Calculated properties

With r2SCAN, we obtain for KV5S8 (Cm) a me* at 2° from the ab-plane normal of 1.0 m_0, an effective electron mass at 2° to the a direction of 2.6 m_0 and an electron effective mass me* along the b direction of 9.6 m_0.
Calculations on PSeZr (Immm) with r2SCAN yield a R(450 nm) of 45 %, a R(550 nm) of 39 %, a R(633 nm) of 36 % and a R(650 nm) of 36 %.